DFT results

We ran DFT (PBEsol) on MgNi₃ (space group #139) and found that its magnetic moment is 1.04 μB/formula unit.

When FeMnCsF₆ (space group #74) is calculated with r²SCAN+U, the magnetic moment is 0.00 μB/formula unit.